Simulation summary

NaGeI3 [R3m, No. 160] | PET-OMat-S (machine-learned potential) | cell volume V (hexagonal axes): 713.6 Å³ | number of formula units Z: 3
Nb5Ta7Li4O32 [P1, No. 1] | DFT (PBEsol) | cell volume V: 546.8 Å³ | number of formula units Z: 1
Ti2Cr2Ni4Si7 [I4/mmm] | DFT (PBE) | cell volume V (Z = 4): 747.0 Å³
zinc-blende Sn0.5Ge0.5 | PET-OMat-S (machine-learned potential) | cell volume V: 240.0 Å³ | number of atoms in the cell: 8
BeB2C2 [Imm2] | DFT (r2SCAN) | cell volume V (20 atoms): 156.8 Å³
Ti4ON [I41md, No. 109] | DFT (r2SCAN) | cell volume V: 293.5 Å³ | number of atoms in the cell: 24
cubic perovskite PbSnO3 [Pm-3m] | MS2 | cell volume V: 67.00 Å³ | number of formula units Z: 1 | volume per atom: 13.40 Å³
ZnSiSb2 [R3m, No. 160] | PBE+D3(BJ) | cell volume V (hexagonal axes): 329.1 Å³ | number of atoms in the cell: 12
HfKCsSe3 [C2/c, No. 15] | r²SCAN+rVV10 | cell volume V (24 atoms): 817.2 Å³
double perovskite WNiSr2O6 [I4/m, No. 87] | DFT (PBE) (remark: not the ground state) | cell volume V: 250.3 Å³ | number of atoms in the cell: 20
V4PdS8 [I-4m2, No. 119] | DFT (r2SCAN) | cell volume V (26 atoms): 459.7 Å³ | volume per atom: 17.68 Å³
ordered InTe0.25Se0.5S0.25 [P3m1, No. 156] | PBEsol+D3(BJ) | cell volume V (8 atoms): 223.4 Å³
CoBaO2 [P3121, No. 152] | DFT (r2SCAN) | cell volume V (12 atoms): 198.6 Å³
Al2Nb4CN [P-3m1, No. 164] | DFT (r2SCAN) | cell volume V (Z = 1): 113.9 Å³
MnEuSi [P4/nmm, No. 129] | DFT (r2SCAN) | cell volume V (6 atoms): 129.7 Å³ | volume per atom: 21.61 Å³
W5Si3 [I4/mcm, No. 140] | DFT (PBEsol) | cell volume V: 453.8 Å³ | number of atoms in the cell: 32 | volume per atom: 14.18 Å³